Simulation summary

At the r2SCAN level, CsAlSi<sub>3</sub>O<sub>8</sub> (P-1, #2) shows a per-atom electron population of the occupied O(2p) states of 5.2 and an oxygen 2p band centre (filled states only, valence band top at zero) of -2.60 eV.
At the r2SCAN with HSE06 band edges level, F substituting for S (F<sub>S</sub>) in RbCu<sub>2</sub>VS<sub>4</sub> (Ama2, #40) (site 4b at 0.25 0.3 0.51, in the growth that favours it most) (remark: further charges may be stable) shows a defect formation energy of the +1 charge state for E<sub>F</sub> at the valence band edge of 0.08 eV and a defect formation energy of the 0 charge state for E<sub>F</sub> at the valence band edge of 1.05 eV.
At the r2SCAN level, PbAlTeO<sub>6</sub> (P-31c, #163) shows an ω<sub>p</sub> of 2.59 eV, a r.m.s. Fermi speed of 3.65 ×10⁵ m/s, a ρ·λ of 28.4 ×10⁻¹⁶ Ω m², a min. plasma freq. of 2.30 eV, a plasma frequency along the direction where it is highest of 3.09 eV and a ρ × λ (best axis) of 21.4 ×10⁻¹⁶ Ω m².
At the r2SCAN level, Rb2Ti4O9 (C2/m) shows an energy offset between the first and second valence bands of 0.00 eV.
According to r2SCAN, Ca6As3O2 (I4/mmm) has a reflectance at 450 nm of 20 %, a reflectance at 550 nm of 16 %, a reflectance at 633 nm of 12 % and a reflectance at 650 nm of 11 %.
At the r2SCAN level, MgZrP<sub>2</sub> (R-3m, #166) shows an imaginary part of the interband dielectric function at 0.5 eV of 0.83, an imaginary part of the interband dielectric function at 0.75 eV of 0.32, an imaginary part of the interband dielectric function at 1 eV of 1.8, an imaginary part of the interband dielectric function at 1.25 eV of 11, an imaginary part of the interband dielectric function at 1.5 eV of 29 and an imaginary part of the interband dielectric function at 2 eV of 14.
At the r2SCAN level, PdPt<sub>2</sub>Cu (P4/mmm, #123) shows a Fermi-level DOS projected onto Pd 4d orbitals (per eV per Pd atom) of 1.64, a Fermi-level DOS projected onto Pt 5d orbitals (per eV per Pt atom) of 1.49 and a Fermi-level DOS projected onto Cu 3d orbitals (per eV per Cu atom) of 0.58.
At the SevenNet-l3i5 (machine-learned potential) level, NbRu (P4/nmm, #129) shows a formation enthalpy of -0.10 eV atom⁻¹.
According to r2SCAN, YAgAu2Ga2 (P-3m1) has a Fermi-level DOS projected onto Y 4d orbitals (per eV per Y atom) of 0.88, a Fermi-level DOS projected onto Ag 4d orbitals (per eV per Ag atom) of 0.073, a Fermi-level DOS projected onto Au 5d orbitals (per eV per Au atom) of 0.12, a Fermi-level DOS projected onto Ga 4s orbitals (per eV per Ga atom) of 0.044 and a Fermi-level DOS projected onto Ga 4p orbitals (per eV per Ga atom) of 0.53.
According to r2SCAN, ordered Ba<sub>1.5</sub>Sr<sub>0.5</sub>FeO<sub>3</sub> (C2, #5) has a crystallographic density D<sub>x</sub> of 5.916 g/cm^3, a mean NN distance of 2.172 angstrom, an a-axis lattice constant of 5.539 angstrom, a b-axis lattice constant of 12.96 angstrom, a c lattice constant of 5.535 angstrom and a conventional unit-cell parameter β of 92.42 degrees.
At the PBE0 level, the Al–La complex (Al<sub>Hf</sub>–La<sub>Hf</sub>) in o-hafnia (Pca2<sub>1</sub>, #29) (remark: the host may rearrange around Al_Hf–La_Hf(+1); the host may rearrange around Al_Hf–La_Hf(0)) shows an E(1+/0) - E<sub>VBM</sub> of 0.78 eV.
According to r2SCAN with HSE06 band edges, Ti substituting for Al (Ti<sub>Al</sub>) in sapphire (aluminum oxide) has an E(1+/0) - E<sub>VBM</sub> of 4.48 eV, an E<sub>CBM</sub> - E(1+/0) of 3.62 eV, an E(0/1-) - E<sub>VBM</sub> of 6.39 eV and an E<sub>CBM</sub> - E(0/1-) of 1.71 eV.